First-principles data

According to BLYP, WMoP₃Bi in Cm, No. 8 has a unit cell volume of 222.6 Å³ and a number of atoms in the cell of 12.
At the PBEsol level, thallium indium disulfide in I222, No. 23 shows a volume of the conventional unit cell of 395.7 Å³, a number of atoms in the cell of 16 and a volume per atom of 24.73 Å³.
According to r²SCAN, WMn₂Pt₉ in P4/mmm, No. 123 has a volume of the conventional unit cell (Z = 1) of 181.4 Å³ and a volume per atom of 15.12 Å³.
At the r²SCAN level, K₂LaBiTe₄ in P2/m, No. 10 shows a conventional cell volume (Z = 1) of 306.8 Å³ and a volume per atom of 38.35 Å³.
According to LDA, A15 Mo3Si in Pm-3n has a unit-cell volume (8 atoms) of 113.6 Å³.
According to rev-vdW-DF2, ZrSiC₂ in P6̄m2, No. 187 has a volume of the conventional unit cell of 61.90 Å³ and a number of formula units Z of 1.
At the r²SCAN level, K₂MgCl₂I₂ in I4/mmm, No. 139 shows a conventional cell volume (14 atoms) of 449.2 Å³.
At the PBEsol level, Hf₃SnO₈ in Immm, No. 71 shows a volume of the unit cell of 296.0 Å³ and a number of atoms in the cell of 24.
According to PBEsol, La₂Zn₂SiGe in C222₁, No. 20 has a unit-cell volume of 526.0 Å³ and a number of formula units Z of 4.
At the r²SCAN level, NbV₂P in Cmcm, No. 63 shows a conventional cell volume (Z = 4) of 223.9 Å³.
According to r²SCAN, ScBeSi in P6₃/mmc, No. 194 has a cell volume V (Z = 2) of 90.48 Å³.
According to r²SCAN, LaLuSc2O6 in Pmn21 has a volume of the unit cell of 252.8 Å³ and a number of atoms in the cell of 20.
According to r2SCAN+rVV10, Cu₂HgIn₂S₅ in C222₁, No. 20 has a unit-cell volume (Z = 4) of 872.0 Å³ and a volume per atom of 21.80 Å³.
According to HSE06, Li3Lu2ScPt3Sn3 in Imm2 has a unit cell volume (Z = 2) of 425.1 Å³.
At the r²SCAN level, In₃As₂ in R3̄m, No. 166 shows a cell volume V (hexagonal axes, Z = 3) of 364.6 Å³.
According to PBEsol, Ta₂NbGe₆ in C222, No. 21 has a unit cell volume of 285.2 Å³ and a number of atoms in the cell of 18.
According to MACE-MPA-0 (machine-learned potential), TiAu in P4/mmm, No. 123 has a volume of the conventional unit cell (Z = 1) of 34.21 Å³.
According to MACE-MPA-0 (machine-learned potential), Sc₃CoIn₂ in P4/mmm, No. 123 has a volume of the conventional unit cell of 120.4 Å³, a number of formula units Z of 1 and a volume per atom of 20.07 Å³.
According to PBEsol, IrNi3GeSi3 in Pm has a unit cell volume (8 atoms) of 102.5 Å³.
According to vdW-DF, BiBr₂I in C2/m, No. 12 has a unit cell volume (16 atoms) of 685.1 Å³.
At the mBEEF level, CrFe₂AuN in P4/mmm, No. 123 (remark: doubtful) shows a cell volume (5 atoms) of 60.62 Å³.
At the MACE-MPA-0 (machine-learned potential) level, Hf2AsP in R3m shows a cell volume V (hexagonal axes) of 225.9 Å³ and a number of formula units Z of 3.
At the r²SCAN level, Ga2In4P5As in P3m1 shows a unit cell volume of 291.8 Å³ and a number of atoms in the cell of 12.
At the r2SCAN+rVV10 level, simple cubic Bi in Pm-3m shows a unit cell volume (1 atom) of 33.81 Å³.
According to r2SCAN+D4, C₄H₄BBr in P2₁2₁2, No. 18 has a unit cell volume of 278.8 Å³ and a number of atoms in the cell of 20.
According to PBEsol, Al₆P₂AsSb₃ in P3m1, No. 156 has a unit cell volume of 299.9 Å³ and a number of formula units Z of 1.
According to PBEsol, MgInAlO₄ in R3m, No. 160 has a volume of the unit cell (hexagonal axes, 21 atoms) of 235.2 Å³.
According to r²SCAN, La₂Rh₄PdBi₃ in P4̄m2, No. 115 has a unit cell volume of 221.4 Å³ and a number of formula units Z of 1.
According to r²SCAN, ErCo3Si2 in C2/m has a volume of the unit cell of 490.3 Å³ and a number of formula units Z of 6.
At the PBEsol level, Cs6AgAuO2 in P-6m2 shows a volume of the unit cell of 371.9 Å³, a number of formula units Z of 1 and a volume per atom of 37.19 Å³.
According to HSEsol, Pd₃In in Pm3̄m, No. 221 has a unit cell volume of 62.03 Å³ and a number of formula units Z of 1.
At the r²SCAN level, ScNiGa₄Si in P4/mmm, No. 123 shows a unit cell volume (Z = 1) of 110.5 Å³.